Computed values

half-Heusler CoZrSb by AMSET without the carriers' screening of phonons (r2SCAN's bands fitted to HSE06's, with spin-orbit coupling) -> fraction of hole scattering due to polar phonons in the pure crystal at 600 K 91 %, AMSET p-type PF_best/PF_worst at 600 K and the optimal doping for the best axis 1.0, (S²σ)_max for hole doping along the highest-PF axis (AMSET, T = 600 K) 88.4 μW/(cm K²), electrical conductivity σ computed with AMSET for 10¹⁹ cm⁻³ hole doping at 600 K 27 S/cm, AMSET-calculated mobility at 600 K for a hole concentration of 10¹⁹ cm⁻³ 17 cm²/Vs